| Compound | Space group | Method | Result |
|---|---|---|---|
| Co8RuIr | P3m1, #156 | DFT (PBEsol) | unit cell volume 112.1 Å³; number of atoms in the cell 10 |
| InGaNAs | P3m1, #156 | PET-MAD-S 1.6 (machine-learned potential) | cell volume 75.91 Å³; number of formula units Z 1 |
| W8Al | Immm, #71 | TM | cell volume (Z = 2) 283.0 Å³; volume per atom 15.72 Å³ |
| YWN3 | Pmc21, #26 | PET-MAD-S 1.6 (machine-learned potential) | cell volume (Z = 2) 128.3 Å³ |
| ordered Sn4BiAs0.5P1.5 | Pm, #6 | DFT (PBEsol) | volume of the unit cell (14 atoms) 355.6 Å³ |
| Co3Bi | P-3, #147 | r2SCAN+rVV10 | cell volume (Z = 12) 809.3 Å³ |
| LaCoSi3 | Fmm2 | r2SCAN meta-GGA | unit-cell volume (Z = 4) 334.8 Å³ |
| MgCdZn4S6 | P3m1, #156 | r2SCAN meta-GGA | unit-cell volume (Z = 1) 252.1 Å³; volume per atom 21.01 Å³ |